LuAl3C3 [Pbca] | HSE06 | calculated band gap: 0.74 eV
B2AsP [P-4m2, No. 115] | r²SCAN+rVV10 | density: 4.21 g/cm³ | energy above competing phases: 21 meV/atom | cohesive energy: 5.09 eV/atom
SrSc4O6 [Cmcm, No. 63], (0 0 1) face, SrO-terminated, with O beneath and, on the other side, O-terminated, with Sc beneath | r2SCAN | mean surface energy: 1.26 J/m² | mean tensile surface stress averaged over directions: 0.2 N/m
CrSiO2 [P2/c, No. 13] | r²SCAN+U | field gradient Vzz (Cr): 0.46 ×10²¹ V/m² | field gradient's asymmetry (Cr): 0.50 | quadrupole coupling size (Cr): 1.68 MHz | highest NQR line (Cr): 0.874 MHz | field gradient Vzz (Si): 3.91 ×10²¹ V/m² | field gradient's asymmetry (Si): 0.32
Ba2In3Sn2 [C2/m, No. 12] | r2SCAN | mean Bader charge (Ba): 1.20 e | mean Bader charge (In): -0.31 e | mean Bader charge (Sn): -0.73 e
ordered Ge0.6Sn0.4Se0.2Te0.8 [Cm, No. 8] | r2SCAN | volume: 29.2 Å³/atom
Rb2PaI6 [Fm-3m] | r²SCAN+rVV10 shifted to the HSE06 gap | refractive index at long wavelengths: 1.86 | electronic permittivity: 3.45 | refractive index at 589 nm: 1.90 | Abbe number: 27 | onset of direct absorption at 1 per μm: 4.19 eV | calculated onset above band gap: 0.98 eV
TlRuH2F8 [C2/m, No. 12] | r²SCAN+rVV10 | electron mass (along a): 12 m_e | electron mass (along b): 29 m_e